CaRu2P2 (I4/mmm) was studied in r²SCAN + SOC (remark: The undoped crystal's own electrons and holes change the coefficient by 10 μV/K or more up to 10²¹ per cm³ at 300 K, up to 10²¹ at 600 K and up to 10²¹ at 900 K, and the second set's often at heavier doping and lower temperature too. Those values, of which some even have their sign reversed, hang on the overlap, and on giving electrons and holes the same relaxation time. r2SCAN can close a real gap. HSE06 gives these bands no gap), where its undoped Seebeck coefficient at 300 K equals -1 μV K⁻¹, its undoped Seebeck coefficient at 600 K equals -2 μV K⁻¹ and its undoped Seebeck coefficient at 900 K equals -2 μV K⁻¹. Within HSE06 + SOC, CuNb3O8 (P2_1/c, No. 14) is found to have a thermoelectric power of the undoped crystal along its lowest-resistivity direction at 900 K of -542 μV K⁻¹.